Computed values

LDA gives ReCl6 (R-3) (remark: doubtful) a cell volume V (hexagonal axes, Z = 3) of 446.7 Å³.
HSE12 predicts that VWIrAu (Pmmm) has a unit-cell volume of 58.49 Å³ and a number of atoms in the cell of 4.
PBEsol gives HfScIr2 (Fm-3m) a unit cell volume (16 atoms) of 267.6 Å³.
rev-vdW-DF2 gives AsP5 (Cm) a unit cell volume (Z = 2) of 240.3 Å³ and a volume per atom of 20.02 Å³.